When MgCdHg2Se4 (P-1) is calculated with r2SCAN meta-GGA (remark: doubtful: it includes the strain energy of another functional's geometry), the ΔHf is -0.63 eV atom⁻¹. When Ba2CePaP4 (P2/m, #10) is calculated with r2SCAN+rVV10, the absolute local spin moment on Ce including SOC is 0.80 Bohr magnetons and the net spin magnetisation including spin-orbit coupling is 0.84 μB per formula unit. We ran r2SCAN meta-GGA on the amorphous Y0.9Ti0.1O1.55–GaN interface (remark: a learned potential made the glass) and found that its density of the insulating layer is 4.895 g/cc and its ε∞ of the gate dielectric is 3.899. We ran r2SCAN meta-GGA on Ba2PtZn3Ga4 (P-4m2, #115) and found that its plasma energy is 4.62 eV, its root-mean-square Fermi velocity is 6.55 ×10⁵ m/s, its product of resistivity and mean free path is 16.0 ×10⁻¹⁶ Ω m², its ħω_p,min is 3.11 eV, its highest plasma frequency ωp in any direction is 5.22 eV and its ρ × λ (best axis) is 12.6 ×10⁻¹⁶ Ω m².